crystal, symmetry, theory, mass density [g/cc], E_compound − E_competing phases [meV atom⁻¹], E_coh per atom [eV atom⁻¹]
IrSrBaH5, #44, r2SCAN, 5.76, 14, 3.50